With r2SCAN+rVV10 shifted to the HSE06 gap, we obtain for CePbRb₂Se₄ [No. 10] a refractive index at long wavelengths of 2.56, an electronic permittivity of 6.57, a refractive index at 589 nm of 2.81, a birefringence at long wavelengths of 0.395, a birefringence at 589 nm of 0.406 and an onset of direct absorption at 1 per μm of 1.58 eV.
Calculations on WMnLaRbO₆ [No. 4] with r2SCAN+U shifted to the HSE06 gap yield a refractive index at long wavelengths of 2.14, an electronic permittivity of 4.57, a refractive index at 589 nm of 2.21, a birefringence at long wavelengths of 0.051, a birefringence at 589 nm of 0.068 and a Abbe number of 20.